{"formula": "CoFe", "sg": "Pm-3m", "xc": "LDA", "volume of the conventional unit cell (2 atoms) [Å³]": 21.21}
{"formula": "Tm2Ir3Al", "sg": "R-3m, rhombohedral", "xc": "r²SCAN", "volume of the conventional unit cell (hexagonal axes) [Å³]": 311.8, "number of atoms in the cell": 18}
{"formula": "HfS (hafnium monosulfide)", "sg": "P6_3/mmc, hexagonal", "xc": "r²SCAN", "volume of the conventional unit cell [Å³]": 67.82, "number of formula units Z": 2}
{"formula": "Ba7CoV6O21Cl4", "sg": "Cmcm, orthorhombic", "xc": "r2SCAN+U", "volume of the conventional unit cell [Å³]": 2629, "number of formula units Z": 4}